Task: estimate the EAM (force field) result for Pd2Ag2Al [I4/mmm] (remark: doubtful: it relaxed to a cell whose proportions differ from the given one's by over 8%).
Answer: unit cell volume (Z = 2) 159.3 Å³

Q: What does DFT (PBEsol) give for Mg2SiO4 [Cmc21]?
A: The unit cell volume is 244.3 Å³ and the number of atoms in the cell is 28.

Q: What does DFT (r2SCAN) give for Pd3Ag2Sb [Cmmm]?
A: The unit cell volume (12 atoms) is 201.6 Å³.

Task: estimate the DFT-LDA result for Cs2SeI4 [I4/mmm].
Answer: unit cell volume (14 atoms) 635.9 Å³

Task: estimate the DFT (PBEsol) result for Co5CuTi6 [Cmmm].
Answer: unit cell volume (Z = 2) 309.4 Å³

Q: What does HSE06+D3 give for YOCl [R-3m]?
A: The unit cell volume (hexagonal axes) is 349.8 Å³, the number of formula units Z is 6 and the volume per atom is 19.43 Å³.

Task: estimate the hybrid DFT (HSE06) result for SrNiBr6 [R-3].
Answer: unit cell volume (hexagonal axes) 717.4 Å³ and number of formula units Z 3

Q: What does DFT (r2SCAN) give for Mg5TiGa2 [C222]?
A: The unit cell volume (Z = 2) is 309.2 Å³.

Task: estimate the DFT (r2SCAN) result for Ti5Ni2 [C2/c].
Answer: unit cell volume 427.8 Å³ and number of atoms in the cell 28

Q: What does r2SCAN+rVV10 give for Pb2Se11 [P2_1]?
A: The unit cell volume is 729.0 Å³, the number of formula units Z is 2 and the volume per atom is 28.04 Å³.

Task: estimate the PET-OMat-S (machine-learned potential) result for Cu2ZnGeTe4 [I-42m].
Answer: unit cell volume (Z = 2) 448.2 Å³ and volume per atom 28.01 Å³

Task: estimate the MS-B86bl result for Hf2ZrMo3N6 [P-62m].
Answer: unit cell volume 131.8 Å³, number of formula units Z 1 and volume per atom 10.98 Å³

Q: What does hybrid DFT (HSE06) give for monoclinic AlNbO4?
A: The unit cell volume is 280.1 Å³ and the number of atoms in the cell is 24.

Task: estimate the DFT (PBEsol) result for LuCd2In [P4/mmm].
Answer: unit cell volume 88.44 Å³, number of atoms in the cell 4 and volume per atom 22.11 Å³

Q: What does rSCAN give for SrPt3Sn2 [P6/mmm]?
A: The unit cell volume is 128.0 Å³ and the number of atoms in the cell is 6.

Task: estimate the DFT (r2SCAN) result for Ba2Pd5Si4 [Cmce].
Answer: unit cell volume (Z = 4) 882.2 Å³